Simulation summary

CaGaH5 in P21; MACE-MPA-0+D3(BJ) (machine-learned potential); conventional cell volume (14 atoms) 148.0 Å³
LiCa2CuO4 in P4/mmm; DFT-HSE06; volume of the conventional unit cell (8 atoms) 92.01 Å³
NaBa6GdZr2Ti6O24 in Cm; DFT-r2SCAN; cell volume (80 atoms) 1056 Å³
Pb2Sn2SeTe3 in R-3m; DFT (LDA); conventional cell volume (hexagonal axes) 719.1 Å³; number of formula units Z 3; volume per atom 29.96 Å³
Ba4Pt3 in I-43d; DFT-r2SCAN; cell volume 903.3 Å³; number of formula units Z 4; volume per atom 32.26 Å³
Zn2Hg3STe4 in Cm; DFT-PBEsol; unit cell volume 594.1 Å³; number of formula units Z 2; volume per atom 29.70 Å³
K4CdN2 in R-3m; DFT-PBEsol; volume of the unit cell (hexagonal axes) 517.2 Å³; number of atoms in the cell 21
NbNi2Zn3 in P4/mmm; HSE12s; conventional cell volume (6 atoms) 79.24 Å³